{"compound": "AgZn2AlTe4", "space_group": "I-42m", "method": "r²SCAN+rVV10", "total spin moment per formula unit [μB]": 0.00}
{"compound": "CuS", "space_group": "R-3m", "method": "r2SCAN", "total spin moment per formula unit [μB]": 0.00}